ordered Ba₀.₅Sr₀.₅AgSb in P-3m1, #164
functional: DFT-PBEsol
remark: doubtful: it relaxed to a cell whose proportions differ from the given one's by over 8%
cell volume per atom: 29 A^3/atom

Al₃Ca₂Ge₂MgPt in Amm2, #38
functional: DFT (r2SCAN)
mean imaginary part of the interband dielectric function from 800 to 2500 nm: 13